Simulation summary

formula  symmetry  theory  result
IPdPr  P3̄m1, trigonal  r2SCAN+rVV10  m_e* in the ab plane 1.7 m_0; electron m* (∥ c) 7.7 m_0
MnSn2I6  P-31m  r2SCAN+U+rVV10  m_e* in the ab plane 0.36 m_0; electron m* (∥ c) 1.6 m_0
NiOSSr  P4/nmm, tetragonal  r2SCAN  m_e* in the ab plane 4.6 m_0; electron m* (∥ c) 0.70 m_0
monoclinic Nd₂O₇Ti₂  P2₁, monoclinic  r2SCAN  conduction-band effective mass along a 1.3 m_0; conduction-band effective mass along b 2.2 m_0
Tl4InBr7  C2/m  r2SCAN+rVV10  conduction-band effective mass along b 0.60 m_0; m_e* at 9° from a 1.0 m_0; effective mass of electrons at an angle of 9° to the normal of the ab plane 1.7 m_0
F₇HfIn₃  Cm, monoclinic  r2SCAN  conduction-band effective mass along b 0.54 m_0; m_e* at 6° from a 1.0 m_0; effective mass of electrons at an angle of 6° to the normal of the ab plane 2.6 m_0
AgBa₂CuF₂Te₂  P4̄m2, tetragonal  r2SCAN  m_e* in the ab plane 0.27 m_0; electron m* (∥ c) 1.1 m_0
Rb4NaCu3F12  I4/mmm  r2SCAN  m_e* in the ab plane 0.54 m_0
Tl2CdCoF6  P2/m  r2SCAN+U  m_e* at 2° from a 0.81 m_0; m_e* perpendicular to that axis 0.52 m_0
Eu(OH)Br·2H₂O  P4/nmm, tetragonal  r2SCAN+rVV10  m_e* in the ab plane 0.44 m_0; electron m* (∥ c) 0.41 m_0
GaO₄VZn  C2/m, monoclinic  r2SCAN+U  conduction-band effective mass along b 2.1 m_0; effective mass m_n* for electrons 7° away from the c axis 3.8 m_0; m_e* (7° from a*) 28 m_0
Br₆RbScSn  P312, trigonal  r2SCAN+rVV10  m_e* in the ab plane 37 m_0; electron m* (∥ c) 30 m_0